DFT results

[r2SCAN] BaLa₅ (P4/mmm, No. 123): energy of the lowest-lying plasmon = 8.70 eV, plasmonic figure of merit −ε′/ε″ at 633 nm = 0.62, fraction of incident sunlight absorbed by an opaque specimen = 30 %, visible transmittance T_vis at a film thickness of 10 nm = 25 %